First-principles data

We ran r2SCAN+U+rVV10 on α-VTeO4 (No. 14) and found that its elastic shear modulus is 33 GPa and its Young's modulus is 80 GPa. We ran r2SCAN on ZrTi2N3 (Immm) and found that its elastic shear modulus is 172 GPa and its Young's modulus is 426 GPa. When Pd8In2As (P4/mmm) is calculated with r2SCAN, the elastic shear modulus is 54.4 GPa, the Young's modulus is 147 GPa, the ν is 0.35, the density ρ is 10.8 g/cm3, the inverse volume compressibility is 161 GPa and the elastic anisotropy (universal index) is 0.53. We ran r2SCAN on La3Sn4 (No. 63) and found that its elastic shear modulus is 33.1 GPa, its Young's modulus is 83.2 GPa, its ν is 0.26, its density ρ is 6.75 g/cm3, its inverse volume compressibility is 56.7 GPa and its elastic anisotropy (universal index) is 0.21. When Mn3Ga (No. 139) is calculated with r2SCAN, the elastic shear modulus is 50 GPa. We ran r2SCAN on AgSn2Sb3 (No. 164) and found that its elastic shear modulus is 22 GPa and its Young's modulus is 59 GPa. In experiments on Ge3N4 (γ, spinel, Fd-3m), the shear modulus is 141 GPa (nanoindentation). We ran r2SCAN+rVV10 on α-germanium nitride and found that its elastic shear modulus is 98 GPa and its Young's modulus is 251 GPa. We ran r2SCAN on NbIrB3 (Cmcm) and found that its elastic shear modulus is 166 GPa, its Young's modulus is 424 GPa, its ν is 0.28, its density ρ is 11 g/cm3, its inverse volume compressibility is 316 GPa and its elastic anisotropy (universal index) is 0.06. We ran r2SCAN+U on Mn3FeO8 (P63mc) and found that its elastic shear modulus is 80.0 GPa, its Young's modulus is 201 GPa, its ν is 0.26, its density ρ is 4.69 g/cm3, its inverse volume compressibility is 134 GPa and its elastic anisotropy (universal index) is 0.31. When TiZnAl (No. 74) is calculated with r2SCAN, the elastic shear modulus is 90.2 GPa, the Young's modulus is 216 GPa, the ν is 0.20, the density ρ is 5.10 g/cm3, the inverse volume compressibility is 119 GPa and the elastic anisotropy (universal index) is 0.04. In the lab, BAs (F-43m) shows a shear modulus of 128 GPa (zincblende, single crystal, averaged) and a Young's modulus of 388 GPa (cubic, single crystal). We ran r2SCAN on cubic boron arsenide and found that its elastic shear modulus is 137 GPa and its Young's modulus is 310 GPa. We ran r2SCAN on Zn2W3O8 (No. 186) and found that its elastic shear modulus is 76 GPa and its Young's modulus is 201 GPa.